Calculated properties

* SnSiGe₂ in P3m1: DFT (LDA) unit cell volume 197.4 Å³, number of formula units Z 2